| compound | space group | system | method | isomer shift against Ir metal (Ir) [mm/s] |
|---|---|---|---|---|
| SnIrTe | P21/c | 193Ir Mössbauer spectrum | r2SCAN | -0.87 |
| Sr2GdIrO6 | P21/c | 193Ir Mössbauer spectrum | r2SCAN | -0.09 |
| Sr4IrGe | C2/c, No. 15 | 193Ir Mössbauer effect | r2SCAN | 1.73 |
| La4IrPd2 | C2/m, No. 12 | 193Ir Mössbauer effect | r2SCAN | 3.68 |
| Ca3Ir2Ge4 | C2/m, No. 12 | 193Ir Mössbauer effect | r2SCAN | -0.07 |
| RuIr2Te6 | C2/m | 193Ir Mössbauer spectrum | r2SCAN | -0.62 |
| CaNi4Ir | Cmmm, No. 65 | 193Ir Mössbauer effect | r2SCAN | 1.64 |
| Zr2IrPd | Amm2, No. 38 | 193Ir Mössbauer effect | r2SCAN | 1.87 |
| ScIr2Si | Cmcm, No. 63 | 193Ir Mössbauer effect | r2SCAN | 0.38 |
| Na2AcIrO6 | P21/c, No. 14 | 193Ir Mössbauer effect | r2SCAN | 1.62 |
| TaIrZn | Cmcm | 193Ir Mössbauer spectrum | r2SCAN | 1.63 |
| Mg16IrAl12 | R3m, No. 160 | 193Ir Mössbauer effect | r2SCAN | 0.26 |